compound & space group & measured & theory & remark & ratio of bulk to shear moduli (K/G) & longitudinal sound velocity [km/s] & transverse sound velocity [km/s] & average elastic wave velocity v$_{m}$ [km/s] & Debye temperature [K] & minimum lattice thermal conductivity [W/mK] \\
\hline
orthorhombic AuAgLaSr & Amm2, No. 38 & - & r2SCAN & metallic, and in good metals electrons carry most of the heat & 3.01 & 3.00 & 1.44 & 1.62 & 157 & 0.35 \\
rhombohedral cadmium sulphide & R3m, No. 160 & CdS (P63mc): longitudinal speed of sound 4.5 km/s (300 K), transverse speed of sound 1.76 km/s, Debye temperature 210 K (300 K) & r2SCAN+rVV10 & - & 3.95 & 4.19 & 1.82 & 2.06 & 210 & 0.51 \\
triclinic C$_{20}$H$_{40}$CoN$_{4}$O$_{12}$ & P$\bar{1}$, No. 2 & - & r2SCAN+rVV10 & - & 2.27 & 3.78 & 1.99 & 2.22 & 323 & 1.0 \\
ThCr2Si2-type TlCo2Se2 & I4/mmm & - & r2SCAN & - & 2.01 & 3.14 & 1.72 & 1.92 & 207 & 0.48 \\
rhombohedral Cu$_{2}$TeBr$_{6}$ & R$\bar{3}$, No. 148 & - & r2SCAN+rVV10 & - & 2.12 & 2.55 & 1.37 & 1.53 & 151 & 0.32 \\
orthorhombic AlZnCaSr & Amm2, No. 38 & - & r2SCAN & metallic, and in good metals electrons carry most of the heat & 1.73 & 4.33 & 2.48 & 2.75 & 264 & 0.54 \\
SrSnV2O8 & P-3m1 & - & r2SCAN & - & 2.84 & 5.44 & 2.67 & 2.99 & 359 & 0.97 \\
monoclinic V$_{5}$RbS$_{8}$ & Cm, No. 8 & - & r2SCAN & - & 1.54 & 5.65 & 3.33 & 3.69 & 414 & 0.98 \\
Ca6Si3O11(OH)2 & P-1 & - & r2SCAN & - & 1.93 & 7.25 & 4.01 & 4.47 & 575 & 1.6 \\
Zr2Se & Pnnm & - & r2SCAN & metallic, and in good metals electrons carry most of the heat & 2.09 & 5.36 & 2.90 & 3.23 & 353 & 0.84 \\
tetragonal Ga$_{4}$MnTi & P4/mmm, No. 123 & - & r2SCAN & metallic, and in good metals electrons carry most of the heat & 1.56 & 5.24 & 3.08 & 3.42 & 393 & 0.95 \\
orthorhombic Y$_{2}$SrSe$_{4}$ & Pnma, No. 62 & - & r2SCAN+rVV10 & - & 1.94 & 4.36 & 2.41 & 2.68 & 265 & 0.56 \\